Computed values

Formula  Symmetry  System  Method  Result
La3Co3Zn  Cmcm  -  r2SCAN  energy above hull 77 meV/atom; cohesive energy 3.98 eV/atom; states at Fermi level 0.68 per eV per atom; unenhanced Sommerfeld coefficient 11.27 mJ/(mol K²); density 7.22 g/cm³
PdNiSn2(10-10) slab  P-3m1  3.5 Å film  PBEsol+DMFT  electronic heat capacity coefficient γ 8.628 mJ/(mol K²)
BeCdSn2P4  I-4  -  PBEsol  lowest optical phonon at the zone centre (negative if imaginary) 76.13 cm⁻¹; mean linear thermal expansion coefficient at 300 K 4.667 10⁻⁶/K; mean Grüneisen parameter at 300 K 0.616; heat capacity at constant pressure at 300 K 173.60 J/(mol K); entropy at 298.15 K 223.28 J/(mol K)
Fe3Rh2Pd3  Pmmm  -  r2SCAN  energy above hull 79 meV/atom; cohesive energy 4.76 eV/atom; states at Fermi level 0.51 per eV per atom; unenhanced Sommerfeld coefficient 9.60 mJ/(mol K²); density 10.3 g/cm³